DFT results

BiO6PuSr (No. 163) / DFT (r2SCAN) / energy above the convex hull: 88 meV atom⁻¹ / cohesive energy Ec: 5.00 eV per atom / volumetric mass density: 7.11 g/cm^3 / E_form (SOC): -2.304 eV per atom
Hf3Mn2Pt (No. 123) / DFT (r2SCAN) / unscreened free-carrier plasma energy ħω_p: 3.54 eV / lowest of the three principal unscreened plasma energies: 3.35 eV / lowest plasmon energy: 15.82 eV / solar absorptance of an opaque sample: 44 % / daylight transmittance of a 10 nm film: 20 % / spectral width of the indefinite-permittivity range: 0.00 eV
Cs2MnNp2S6 (No. 12) / r²SCAN+rVV10 / magnitude of the Mn spin magnetic moment with spin-orbit coupling: 4.40 μ_B / magnitude of the Np spin magnetic moment with spin-orbit coupling: 2.75 μ_B
TiRu6Ga5 (Cmmm) / DFT (r2SCAN) / L* value: 71 / color coordinate a*: -3 / b*: -7 / chroma in the CIE L*a*b* colour space: 8
AgPd6Rh (No. 123) / DFT (r2SCAN) / minimum Pd–Pd interatomic distance: 2.74 Å / first-neighbor distance r(Rh–Pd): 2.74 Å / first-neighbor distance r(Pd–Ag): 2.78 Å
MoO8TiV2 (No. 35), N_{O} center (site 3 of 4), 1 of 16 replaced / hybrid DFT (HSE06) / DOS within ~0.4 eV of EF: 0.078 states/eV per atom / spin polarisation of the electronic states near the Fermi level: 88.80 % / total spin magnetic moment of the cell: 7 μ_B / largest on-site spin moment: 1.491 μ_B
BaC2Ni (No. 38), temp. 300 K / DFT (r2SCAN) / phonon thermal conductivity: 12 W/m-K / phonon thermal conductivity of the isotopically pure crystal: 12 W/m-K / lattice thermal conductivity at a grain size of 100 nm: 6.9 W/m-K / lattice thermal diffusivity αL: 5.6 mm²/s / isochoric heat capacity per unit volume: 2.06 MJ/(m³ K) / mode-heat-capacity-weighted average anharmonic linewidth as a percentage of frequency: 1.4
As2YZr(10-11) (No. 166), terminated by half a plane of Y over As / DFT (r2SCAN) / mean tensile surface stress (τ11 + τ22)/2: 0.6 N/m
Cl8Li3Np (No. 166) / r²SCAN+rVV10 / neptunium 6d occupation number per atom: 2.4 / neptunium 5f occupation number per atom: 3.8 / chlorine 3p occupation number per atom: 5.4 / Cl 3p-band center vs. VBM (occupied states): -2.09 eV
sodium iodate (No. 173) / DFT (r2SCAN) / energy above the convex hull: 30 meV atom⁻¹ / cohesive energy Ec: 3.10 eV per atom / volumetric mass density: 3.96 g/cm^3 / E_form (SOC): -0.913 eV per atom [observed: NaIO3 (Pnma): density = 4.28 g/cm³, formation enthalpy = -481.79 kJ/mol, or -0.99868 eV/atom (298 K)]
La6PtAu2N (P21/c) / DFT (r2SCAN) / lanthanum 5d occupation number per atom: 2.0 / mean energy of the filled lanthanum 5d states measured from the Fermi level: -1.91 eV / lanthanum 4f occupation number per atom: 0.2 / mean energy of the filled lanthanum 4f states measured from the Fermi level: -2.12 eV / platinum 5d occupation number per atom: 8.9 / mean energy of the filled platinum 5d states measured from the Fermi level: -3.86 eV
Ba2Nb5O9 (No. 123) / DFT (r2SCAN) / magnetic moment: 0.00 Bohr magnetons per atom
CrLi2O4Rb (No. 121), ferromagnetic (101) planes stacked antiferromagnetically / DFT (r2SCAN) / magnetic moment: 0.00 Bohr magnetons per atom
BeO2 (Pa-3) / DFT (PBEsol) / calculated lowest direct bandgap: 4.187 eV
theophrastite (nickel(II) hydroxide) / r²SCAN+U+rVV10 / K0: 73 GPa [observed: bulk modulus = 88 GPa]
Hf5Zn (No. 189) / PET-MAD-S 1.6 (machine-learned potential) / frequency of the lowest Γ-point optical mode (negative values denote imaginary frequencies): 73.83 cm-1
HfO8TiZr2 (No. 2) / DFT (r2SCAN) / ΔEf: -3.60 eV per atom
Hg0.125Zn0.5Cd0.375S/AlAs heterostructure, coherently strained to (110)-oriented GaAs / HSE06 + SOC (remark: this method failed a lab check: barrier for electrons) / CBM of the second layer relative to the first layer: 0.693 eV
GaPdSrZn2 (No. 44) / DFT (r2SCAN) / orbital-resolved DOS at EF for Sr 4d (eV⁻¹ per Sr atom): 0.43 / orbital-resolved DOS at EF for Pd 4d (eV⁻¹ per Pd atom): 0.21 / orbital-resolved DOS at EF for Zn 3d (eV⁻¹ per Zn atom): 0.009 / orbital-resolved DOS at EF for Ga 4s (eV⁻¹ per Ga atom): 0.056 / orbital-resolved DOS at EF for Ga 4p (eV⁻¹ per Ga atom): 0.60
thallium manganese chloride (No. 62) / r²SCAN+U / energy above the convex hull: 9 meV atom⁻¹ / volumetric mass density: 4.80 g/cm^3 / E_form (SOC): -1.436 eV per atom [observed: TlMnCl3 (phase not stated): density = 4.74 g/cm³ (297 K, immersion in n-dodecane)]
ClCu4NaO9P2 (No. 14) / DFT (r2SCAN) / b-axis hole mass mh,b: 3.5 m0 / hole eff. mass (a direction): 6.2 m0
rhombohedral yttrium oxyfluoride (No. 166), Ta_{i} center / DD-RSH-CAM (remark: further charges may be stable) / (+5/+3) CTL above the VBM: 3.73 eV / (+5/+3) CTL below the CBM: 4.80 eV / (+3/+2) CTL above the VBM: 4.98 eV / (+3/+2) CTL below the CBM: 3.56 eV / (+2/+1) CTL above the VBM: 5.36 eV / (+2/+1) CTL below the CBM: 3.18 eV
lithium hexafluoroplumbate (No. 162) / PET-MAD-S 1.6 (machine-learned potential) / ΔEf: -2.65 eV per atom
Mg3Y4 (No. 139) / DFT (r2SCAN) / modulus of rigidity: 22.6 GPa / modulus of elasticity: 57.5 GPa / Poisson's ratio ν: 0.27 / volumetric mass density: 3.50 g/cm^3 / bulk modulus B: 41.7 GPa / universal anisotropy index (5G_V/GR + KV/KR − 6): 4.7
AsBaSe2 (No. 5) / r²SCAN + SOC / ni at 900 K: 2.8e+16 cm⁻³
cubic Laves phase Rh2Sr(110), terminated by half a plane of Rh over SrRh / DFT (r2SCAN) / vertical relaxation of surface rhodium (negative towards the centre of the slab): -0.22 Å
barium hexafluoropalladate (No. 166) / DFT (r2SCAN) / in-plane (ab) electron effective mass: 3.5 m0 / effective mass of electrons along the crystallographic c axis: 2.0 m0
GePtZr (No. 62), holes / HSE06 + SOC / peak thermoelectric power factor per relaxation time at 300 K: 8.5 ×10¹⁰ W/(m K² s) / peak thermoelectric power factor per relaxation time at 600 K: 16 ×10¹⁰ W/(m K² s) / peak thermoelectric power factor per relaxation time at 900 K: 16 ×10¹⁰ W/(m K² s)
cesium trivanadate (No. 11) / DFT (r2SCAN) / bulk-to-shear modulus ratio: 1.89 / longitudinal sound velocity vL: 3.73 km s⁻¹ / shear sound velocity: 2.08 km s⁻¹ / mean sound speed: 2.31 km s⁻¹ / θD: 281 K / theoretical minimum κL: 0.73 W/m-K
CsTlGa2Cl8 (R-3) / r²SCAN+rVV10 / energy above the convex hull: 7 meV atom⁻¹ / cohesive energy Ec: 3.26 eV per atom / volumetric mass density: 3.47 g/cm^3 / E_form (SOC): -1.603 eV per atom
Ti2V2O7 (C2/m) / r²SCAN+U / volumetric mass density: 3.86 g/cm^3 / energy relative to competing phases: 89 meV atom⁻¹
Ca4Ga3Pd (No. 25) / DFT (r2SCAN) / ΔEf: -0.58 eV per atom